Computed values

At the PET-OMAD-S (machine-learned potential) level, Ge5Si in P3m1 shows a volume of the unit cell of 133.4 Å³ and a number of atoms in the cell of 6.
At the DFT-r2SCAN level, Mg$_{2}$Si$_{2}$SbP$_{3}$ in C2 shows a volume of the unit cell of 365.4 Å³, a number of formula units Z of 2 and a volume per atom of 22.84 Å³.
According to CHGNet 0.3.0 (machine-learned potential), α-LiSiNO has a volume of the unit cell (Z = 4) of 160.2 Å³.
At the DFT-r2SCAN level, Bi$_{7}$Pd$_{8}$RhY$_{8}$ in F-43m shows a volume of the unit cell (96 atoms) of 2359 Å³.